{"formula": "Ba₂SrCaSb₂", "sg": "P4̄m2", "xc": "HISS", "unit cell volume [Å³]": 234.9, "number of atoms in the cell": 6}
{"formula": "BiSc₂N₃", "sg": "Immm", "xc": "MACE-MPA-0 (machine-learned potential)", "unit cell volume [Å³]": 161.9, "number of formula units Z": 2}